| crystal | space group | functional | volume of the conventional unit cell (4 atoms) [Å³] |
|---|---|---|---|
| NbMo | Cmmm | DFT (PBEsol) | 65.54 |